Computed values

formula, symmetry, functional, result
NpO4Rb2Sr, P2/m, r2SCAN+U, "4p-projected electron count per Rb site in the occupied bands 5.9; rubidium 4p band centre (filled states only, valence band top at zero) -11.75 eV; 6d-projected electron count per Np site in the occupied bands 1.5; neptunium 6d band centre (filled states only, valence band top at zero) -3.40 eV; 5f-projected electron count per Np site in the occupied bands 3.8; neptunium 5f band centre (filled states only, valence band top at zero) -1.00 eV"
F6MoTlZn, Imma, r2SCAN+U, "6s-projected electron count per Tl site in the occupied bands 1.9; thallium 6s band centre (filled states only, valence band top at zero) -3.55 eV; 6p-projected electron count per Tl site in the occupied bands 0.4; thallium 6p band centre (filled states only, valence band top at zero) -3.96 eV; 3d-projected electron count per Zn site in the occupied bands 9.9; zinc 3d band centre (filled states only, valence band top at zero) -4.14 eV"
B12ClCs3H12, R-3m, r2SCAN, "5p-projected electron count per Cs site in the occupied bands 6.0; cesium 5p band centre (filled states only, valence band top at zero) -6.34 eV; 2p-projected electron count per B site in the occupied bands 2.4; 1s-projected electron count per H site in the occupied bands 1.0; hydrogen 1s band centre (filled states only, valence band top at zero) -2.82 eV; 3p-projected electron count per Cl site in the occupied bands 5.8"
C26H36N2O6P2, P-1, r2SCAN+rVV10, "2p-projected electron count per C site in the occupied bands 2.9; carbon 2p band centre (filled states only, valence band top at zero) -4.50 eV; 1s-projected electron count per H site in the occupied bands 0.7; hydrogen 1s band centre (filled states only, valence band top at zero) -4.96 eV; 3p-projected electron count per P site in the occupied bands 1.2; phosphorus 3p band centre (filled states only, valence band top at zero) -5.88 eV"
MgNdPt, P-62m, r2SCAN, 5d-projected electron count per Nd site in the occupied bands 2.4; mean energy of the filled neodymium 5d states measured from the Fermi level -2.42 eV; 5d-projected electron count per Pt site in the occupied bands 9.2; mean energy of the filled platinum 5d states measured from the Fermi level -3.46 eV
LaAu2Zn5, Immm, r2SCAN, 3d-projected electron count per Zn site in the occupied bands 10; mean energy of the filled zinc 3d states measured from the Fermi level -7.48 eV
double perovskite Ca2LaO6Ru, -, r2SCAN, "5d-projected electron count per La site in the occupied bands 1.2; lanthanum 5d band centre (filled states only, valence band top at zero) -2.94 eV; 4f-projected electron count per La site in the occupied bands 0.3; lanthanum 4f band centre (filled states only, valence band top at zero) -1.84 eV; 4d-projected electron count per Ru site in the occupied bands 5.5; ruthenium 4d band centre (filled states only, valence band top at zero) -3.98 eV"
Ac2CuO6Ru, I4/m, r2SCAN+U, 3d-projected electron count per Cu site in the occupied bands 9.3; mean energy of the filled copper 3d states measured from the Fermi level -4.40 eV; 6d-projected electron count per Ac site in the occupied bands 1.0; mean energy of the filled actinium 6d states measured from the Fermi level -4.80 eV; 5f-projected electron count per Ac site in the occupied bands 0.4; mean energy of the filled actinium 5f states measured from the Fermi level -4.36 eV
Al5Cu2Zr, I4/mmm, r2SCAN, 4d-projected electron count per Zr site in the occupied bands 3.6; mean energy of the filled zirconium 4d states measured from the Fermi level -2.71 eV; 3d-projected electron count per Cu site in the occupied bands 9.7; mean energy of the filled copper 3d states measured from the Fermi level -4.63 eV; 3p-projected electron count per Al site in the occupied bands 2.3; mean energy of the filled aluminum 3p states measured from the Fermi level -4.42 eV
Al2GaV6, P-1, r2SCAN, 3p-projected electron count per Al site in the occupied bands 2.5; mean energy of the filled aluminum 3p states measured from the Fermi level -3.28 eV
ClGeI, Pnma, r2SCAN+rVV10, "4s-projected electron count per Ge site in the occupied bands 1.9; germanium 4s band centre (filled states only, valence band top at zero) -6.04 eV; 4p-projected electron count per Ge site in the occupied bands 1.7; 5p-projected electron count per I site in the occupied bands 5.1; iodine 5p band centre (filled states only, valence band top at zero) -1.58 eV; 3p-projected electron count per Cl site in the occupied bands 5.3"
Ge2Ni3Ru, Pmc21, r2SCAN, 4p-projected electron count per Ge site in the occupied bands 3.0; mean energy of the filled germanium 4p states measured from the Fermi level -4.46 eV
Eu2O7Tc2 pyrochlore, -, r2SCAN, 2p-projected electron count per O site in the occupied bands 4.9; mean energy of the filled oxygen 2p states measured from the Fermi level -4.11 eV
Br5Ce4Mn, C2/m, r2SCAN+rVV10, "4p-projected electron count per Br site in the occupied bands 5.3; bromine 4p band centre (filled states only, valence band top at zero) -5.12 eV"
Sr2Ag3AlGe4, P-4m2, r2SCAN, 4d-projected electron count per Ag site in the occupied bands 9.8; mean energy of the filled silver 4d states measured from the Fermi level -5.35 eV; 3p-projected electron count per Al site in the occupied bands 2.1; mean energy of the filled aluminum 3p states measured from the Fermi level -4.19 eV; 4s-projected electron count per Ge site in the occupied bands 1.6; mean energy of the filled germanium 4s states measured from the Fermi level -8.40 eV
Ba2SrReO6, R-3, r2SCAN, "5p-projected electron count per Ba site in the occupied bands 5.9; barium 5p band centre (filled states only, valence band top at zero) -13.27 eV; 5d-projected electron count per Re site in the occupied bands 4.0; rhenium 5d band centre (filled states only, valence band top at zero) -6.24 eV; 2p-projected electron count per O site in the occupied bands 5.1; oxygen 2p band centre (filled states only, valence band top at zero) -4.25 eV"
Au3La4Pt2, P-3m1, r2SCAN, 5d-projected electron count per La site in the occupied bands 2.2; mean energy of the filled lanthanum 5d states measured from the Fermi level -2.69 eV; 4f-projected electron count per La site in the occupied bands 0.2; mean energy of the filled lanthanum 4f states measured from the Fermi level -2.46 eV; 5d-projected electron count per Pt site in the occupied bands 8.9; mean energy of the filled platinum 5d states measured from the Fermi level -3.38 eV
La2RhAl3, R-3m, r2SCAN, 5d-projected electron count per La site in the occupied bands 2.4; mean energy of the filled lanthanum 5d states measured from the Fermi level -2.20 eV; 4f-projected electron count per La site in the occupied bands 0.2; mean energy of the filled lanthanum 4f states measured from the Fermi level -1.43 eV; 4d-projected electron count per Rh site in the occupied bands 8.4; mean energy of the filled rhodium 4d states measured from the Fermi level -2.27 eV
AuHf2W, P4/mmm, r2SCAN, 5d-projected electron count per Hf site in the occupied bands 3.0; mean energy of the filled hafnium 5d states measured from the Fermi level -2.31 eV; 5d-projected electron count per W site in the occupied bands 5.2; mean energy of the filled tungsten 5d states measured from the Fermi level -1.74 eV; 5d-projected electron count per Au site in the occupied bands 9.5; mean energy of the filled gold 5d states measured from the Fermi level -5.44 eV
alpha-AsF6Na, -, r2SCAN, "4s-projected electron count per As site in the occupied bands 0.6; arsenic 4s band centre (filled states only, valence band top at zero) -8.18 eV; 4p-projected electron count per As site in the occupied bands 0.9; arsenic 4p band centre (filled states only, valence band top at zero) -4.41 eV; 2p-projected electron count per F site in the occupied bands 5.6; fluorine 2p band centre (filled states only, valence band top at zero) -1.53 eV"
BiF4, I4/mmm, r2SCAN+rVV10, "6s-projected electron count per Bi site in the occupied bands 1.5; bismuth 6s band centre (filled states only, valence band top at zero) -8.14 eV; 6p-projected electron count per Bi site in the occupied bands 0.9; bismuth 6p band centre (filled states only, valence band top at zero) -4.47 eV; 2p-projected electron count per F site in the occupied bands 5.5; fluorine 2p band centre (filled states only, valence band top at zero) -2.66 eV"
NdIr2Ge2, P4/nmm, r2SCAN, 5d-projected electron count per Nd site in the occupied bands 2.2; mean energy of the filled neodymium 5d states measured from the Fermi level -2.76 eV; 5d-projected electron count per Ir site in the occupied bands 8.1; mean energy of the filled iridium 5d states measured from the Fermi level -3.04 eV; 4s-projected electron count per Ge site in the occupied bands 1.4; mean energy of the filled germanium 4s states measured from the Fermi level -9.52 eV
CuGa3Nb2, P63/mmc, r2SCAN, 4p-projected electron count per Ga site in the occupied bands 2.4; mean energy of the filled gallium 4p states measured from the Fermi level -4.28 eV
Ba2CoF6, C2/m, r2SCAN+U, "5p-projected electron count per Ba site in the occupied bands 5.9; barium 5p band centre (filled states only, valence band top at zero) -11.23 eV; 3d-projected electron count per Co site in the occupied bands 7.2; cobalt 3d band centre (filled states only, valence band top at zero) -2.14 eV; 2p-projected electron count per F site in the occupied bands 5.8; fluorine 2p band centre (filled states only, valence band top at zero) -3.68 eV"
K4Ce3BiSe8, R-3m, r2SCAN+rVV10, "3p-projected electron count per K site in the occupied bands 6.0; potassium 3p band centre (filled states only, valence band top at zero) -14.40 eV; 5d-projected electron count per Ce site in the occupied bands 1.7; 4f-projected electron count per Ce site in the occupied bands 1.2; cerium 4f band centre (filled states only, valence band top at zero) -0.25 eV; 6s-projected electron count per Bi site in the occupied bands 2.0"
Nb3VSe6, P6322, r2SCAN, 4d-projected electron count per Nb site in the occupied bands 4.2; mean energy of the filled niobium 4d states measured from the Fermi level -3.05 eV; 3d-projected electron count per V site in the occupied bands 3.8; mean energy of the filled vanadium 3d states measured from the Fermi level -2.28 eV; 4p-projected electron count per Se site in the occupied bands 4.4; mean energy of the filled selenium 4p states measured from the Fermi level -4.06 eV
Pd6ScTl, P4/mmm, r2SCAN, 3d-projected electron count per Sc site in the occupied bands 1.7; mean energy of the filled scandium 3d states measured from the Fermi level -2.49 eV; 4d-projected electron count per Pd site in the occupied bands 9.4; mean energy of the filled palladium 4d states measured from the Fermi level -2.51 eV; 6s-projected electron count per Tl site in the occupied bands 1.4; mean energy of the filled thallium 6s states measured from the Fermi level -6.67 eV
LaMnRu, Imma, r2SCAN, 4d-projected electron count per Ru site in the occupied bands 7.4; mean energy of the filled ruthenium 4d states measured from the Fermi level -1.97 eV
Rh6Sb4Y, P-6m2, r2SCAN, 5p-projected electron count per Sb site in the occupied bands 3.2; mean energy of the filled antimony 5p states measured from the Fermi level -4.58 eV
LaCo6Si4, P-6m2, r2SCAN, 5d-projected electron count per La site in the occupied bands 2.6; mean energy of the filled lanthanum 5d states measured from the Fermi level -3.06 eV; 4f-projected electron count per La site in the occupied bands 0.2; mean energy of the filled lanthanum 4f states measured from the Fermi level -1.84 eV; 3d-projected electron count per Co site in the occupied bands 8.0; mean energy of the filled cobalt 3d states measured from the Fermi level -1.86 eV
Al3RhSc2Si2Y, Amm2, r2SCAN, 3p-projected electron count per Al site in the occupied bands 2.2; mean energy of the filled aluminum 3p states measured from the Fermi level -3.74 eV; 3p-projected electron count per Si site in the occupied bands 3.1; mean energy of the filled silicon 3p states measured from the Fermi level -3.25 eV
PtRh2V, P4/mmm, r2SCAN, 3d-projected electron count per V site in the occupied bands 3.7; mean energy of the filled vanadium 3d states measured from the Fermi level -2.51 eV; 4d-projected electron count per Rh site in the occupied bands 8.2; mean energy of the filled rhodium 4d states measured from the Fermi level -3.18 eV; 5d-projected electron count per Pt site in the occupied bands 8.8; mean energy of the filled platinum 5d states measured from the Fermi level -4.34 eV